Computed values

Within HSE06, ULi2S3 [C2/m] (remark: the magnetic order is undecided) is found to have a magnetic moment of 2.00 μB/formula unit.
Within PBE, V8Zr4N7 [Cmm2] is found to have a net magnetic moment of 0.00 μB/formula unit.